crystal & symmetry & theory & ρλ product along the least favorable axis [×10⁻¹⁶ Ω m²] \\
\hline
orthorhombic Ti3RhN & Cmcm & DFT (r2SCAN) & 43.0 \\
orthorhombic YIrGa4 & Pmma & DFT (r2SCAN) & 31.7 \\